Simulation summary

Q: What does r2SCAN meta-GGA give for Ag3 Mg2 (I4/mmm)?
A: The permittivity at 633 nm (ε1) is -14 and the permittivity at 633 nm (ε2) is 7.2.

Q: What does r²SCAN+rVV10 give for amorphous Se-Ge-Sb (13 at.% Ge and 7 at.% Sb, balance Se) (remark: a learned potential made the glass)?
A: The harmonic heat capacity (100 K) is 0.218 J/(g K), the harmonic heat capacity (150 K) is 0.257 J/(g K), the harmonic heat capacity (200 K) is 0.276 J/(g K), the harmonic heat capacity (250 K) is 0.286 J/(g K), the harmonic heat capacity (300 K) is 0.292 J/(g K) and the harmonic heat capacity (400 K) is 0.299 J/(g K).